First-principles data

HfZr5RuS [P1, No. 1] by r2SCAN meta-GGA -> volume of the unit cell (Z = 1) 167.6 Å³
tin ditelluride (SnTe2) [I4/mmm, No. 139] by r²SCAN+rVV10 -> volume of the conventional unit cell 376.9 Å³, number of formula units Z 4, volume per atom 31.41 Å³
Al2PSb [P-4m2, No. 115] by PBE+D4 -> unit cell volume 97.57 Å³, number of atoms in the cell 4
Ta44MnB90 [C2/m] by r2SCAN meta-GGA -> unit cell volume 2457 Å³, number of atoms in the cell 270, volume per atom 9.100 Å³
Ba3SiO [Imma] by HSE06 hybrid DFT -> conventional cell volume (20 atoms) 613.5 Å³, volume per atom 30.68 Å³
La5V2O12 [C2] by r²SCAN+U -> unit cell volume 572.7 Å³, number of atoms in the cell 38
Cs2SeO3 [P-3m1] by r2SCAN meta-GGA -> cell volume (12 atoms) 301.4 Å³
ScPt2Zn3 [P6/mmm, No. 191] by HSEsol -> unit-cell volume (6 atoms) 95.21 Å³, volume per atom 15.87 Å³
Ca6SeTe5 [C2/m] by MACE-MPA-0 (machine-learned potential) -> volume of the conventional unit cell 760.9 Å³, number of formula units Z 2
NaVSi2O6 [C2/c] by r²SCAN+U -> conventional cell volume (Z = 4) 427.6 Å³
Ca2Ni3CuSnSi [P3m1] by MACE-MPA-0 (machine-learned potential) -> unit cell volume 151.8 Å³, number of formula units Z 1, volume per atom 18.98 Å³
MgZr3O [Cmcm] by r2SCAN meta-GGA -> conventional cell volume (20 atoms) 369.8 Å³
CdMg3Zn2Te6 [Cm, No. 8] by r2SCAN meta-GGA -> cell volume V 773.0 Å³, number of formula units Z 2
Mg2Ir3Si [R-3m] by r2SCAN meta-GGA -> unit cell volume (hexagonal axes, 18 atoms) 279.0 Å³, volume per atom 15.50 Å³
LaSbTe [I4/mmm, No. 139] by r²SCAN+rVV10 -> cell volume 372.8 Å³, number of formula units Z 4, volume per atom 31.07 Å³
Ca4ScAsS4 [I4/mmm] by r2SCAN meta-GGA -> conventional cell volume (20 atoms) 450.2 Å³